First-principles data

r2SCAN+rVV10 run on K2Cu2CrTe4 (C2/m, monoclinic) finished: N(E_F) with SOC = 0.28 per eV per atom
DFT-r2SCAN run on NiSbS (P213, cubic) finished: N(E_F) with SOC = 0.41 per eV per atom
DFT-r2SCAN run on Ba2Au2Ga (C2/m) finished: N(E_F) with SOC = 0.57 per eV per atom
DFT-r2SCAN run on Pd3AgSb8 (R-3, rhombohedral) finished: N(E_F) with SOC = 0.35 per eV per atom
DFT-r2SCAN run on Ca5Au4Bi (P4/mmm, tetragonal) finished: N(E_F) with SOC = 0.50 per eV per atom
r2SCAN+rVV10 run on CaScSb (I4/mmm, tetragonal) finished: N(E_F) with SOC = 0.49 per eV per atom
DFT-r2SCAN run on Mg5Sn2Si2 (Cmce, orthorhombic) finished: N(E_F) with SOC = 0.16 per eV per atom
DFT-r2SCAN run on AgAu (Pmmn, orthorhombic) finished: N(E_F) with SOC = 0.28 per eV per atom
DFT-r2SCAN run on La2Ni4SnSb3 (P-4m2) finished: N(E_F) with SOC = 0.53 per eV per atom
r2SCAN+rVV10 run on Bi3Sb (R3m) finished: N(E_F) with SOC = 0.06 per eV per atom
DFT-r2SCAN run on Ba2Pt (P42/mnm, tetragonal) finished: N(E_F) with SOC = 0.35 per eV per atom
DFT-r2SCAN run on MgNi3Sn2 (P6/mmm) finished: N(E_F) with SOC = 0.65 per eV per atom